Simulation summary

monoclinic Co₂Ni₄Pd₃ (#12) | r2SCAN | magnetisation: 0.85 T | spin polarisation at Fermi level: -73 %
tetragonal Cs₂AgF₅ (#123) | r2SCAN | magnetisation: 0.057 T | spin polarisation at Fermi level: 87 %
tetragonal Sr₅Fe₃W₂O₁₅ (#87) | r2SCAN+U | magnetisation: 0.34 T | spin polarisation at Fermi level: -100 %
monoclinic RbPuSnTe₃ (#11) | r2SCAN+rVV10 | magnetisation: 0.25 T
monoclinic Co₂Pd₈Pt (#12) | r2SCAN | magnetisation: 0.52 T | spin polarisation at Fermi level: -52 %
monoclinic GdBiI₆ (#5) | r2SCAN+rVV10 | magnetisation: 0.24 T
K2GdP2S7 (C2) | r2SCAN+rVV10 | magnetisation: 0.26 T
monoclinic Sc₃MgCo (#11) | r2SCAN | magnetisation: 0.14 T | spin polarisation at Fermi level: 37 %
monoclinic Rb₂Ce₂NpS₆ (#12) | r2SCAN+rVV10 | magnetisation: 0.17 T
monoclinic Cr₃RhAs₄ (#10) | r2SCAN | magnetisation: 0.31 T | spin polarisation at Fermi level: 66 %
Li7TcO6 (R3) | r2SCAN | magnetisation: 0.19 T | spin polarisation at Fermi level: 100 %
Na6SbF12 (R-3) | r2SCAN | magnetisation: 0.043 T | spin polarisation at Fermi level: -100 %